rhombohedral Bi2Sb2S3 in R-3m by vdW-DF-cx → unit cell volume (hexagonal axes) 561.3 Å³, number of formula units Z 3
trigonal Si4Ge3Sn in P3m1 by GGA-PBE → cell volume V 187.3 Å³, number of atoms in the cell 8
orthorhombic dihafnium nitride (Hf2N) in Pnnm by vdW-DF-cx → unit cell volume (Z = 2) 91.07 Å³, volume per atom 15.18 Å³
cubic WNiCuAl in F-43m by EAM (force field) → unit cell volume 223.0 Å³, number of formula units Z 4
tetragonal EuPd2Si2 in I4/mmm by GGA-PBE → cell volume V (Z = 2) 179.9 Å³
orthorhombic CrRhAs2 in Pmc2_1 by r²SCAN → unit cell volume 125.3 Å³, number of atoms in the cell 8
LuAgSe2 in P212121 by HSE → unit cell volume (16 atoms) 388.2 Å³
rhombohedral AlSc2Ga2N5 in R-3m by GGA-PBEsol → volume of the unit cell (hexagonal axes) 297.6 Å³, number of atoms in the cell 30
tetragonal Sc2MnPdC in P4/mmm by r²SCAN → volume of the conventional unit cell 78.20 Å³, number of atoms in the cell 5, volume per atom 15.64 Å³
tetragonal ScHfCu in I4mm by r²SCAN → cell volume (6 atoms) 113.7 Å³, volume per atom 18.95 Å³
monoclinic Ba2CuTeO6 in C2/m by rVV10 → unit cell volume (40 atoms) 595.6 Å³
high quartz (silicon dioxide) by LDA → unit cell volume 121.7 Å³, number of formula units Z 3, volume per atom 13.52 Å³
monoclinic BaAgNiAl5 in C2 by GGA-PBEsol → unit cell volume 305.1 Å³, number of atoms in the cell 16, volume per atom 19.07 Å³
Ru4CuGa5 in P4/mmm by PET-MAD-S 1.6 (machine-learned potential) → cell volume V (10 atoms) 134.2 Å³, volume per atom 13.42 Å³
Ti8Fe7Al15 in Imm2 by GGA-PBE → volume of the conventional unit cell 852.0 Å³, number of atoms in the cell 60
tetragonal Y5IrZn4 in P4/mmm by r²SCAN → cell volume 220.7 Å³, number of formula units Z 1